formula  symmetry  theory  result
NaMo₂O₄  No. 2  r2SCAN+U  G 40 GPa; modulus of elasticity in tension 100 GPa
CaHfSb  No. 129  r2SCAN+rVV10  G 41.5 GPa; modulus of elasticity in tension 104 GPa; Poisson ratio 0.25; volumetric mass density 7.29 g/cc; inverse volume compressibility 68.7 GPa; A_U 0.51
Nb₂NiZn  No. 123  r²SCAN  G 52.6 GPa; modulus of elasticity in tension 143 GPa; Poisson ratio 0.36; volumetric mass density 8.61 g/cc; inverse volume compressibility 174 GPa; A_U 3.5
La3NiPt2Zn3  P-62m  r²SCAN  G 25.5 GPa; modulus of elasticity in tension 69.5 GPa; Poisson ratio 0.36; volumetric mass density 9.24 g/cc; inverse volume compressibility 81.8 GPa; A_U 0.76
Na₃Th(PO₄)(P₂O₇)  No. 2  r²SCAN  G 26.7 GPa; modulus of elasticity in tension 71.0 GPa; Poisson ratio 0.33; volumetric mass density 4.17 g/cc; inverse volume compressibility 66.7 GPa; A_U 0.74
Y3CuS2  Immm  r²SCAN  G 42.8 GPa; modulus of elasticity in tension 110 GPa; Poisson ratio 0.28; volumetric mass density 4.99 g/cc; inverse volume compressibility 83.0 GPa; A_U 0.75
La₂MgC  No. 194  r²SCAN  G 12.1 GPa; modulus of elasticity in tension 32.6 GPa; Poisson ratio 0.35; volumetric mass density 4.69 g/cc; inverse volume compressibility 35.7 GPa; A_U 1.8
C3H4FeO5  Pc  r2SCAN+U+rVV10  G 9.2 GPa; modulus of elasticity in tension 24.5 GPa; Poisson ratio 0.33; volumetric mass density 2.27 g/cc; inverse volume compressibility 23.3 GPa; A_U 1.8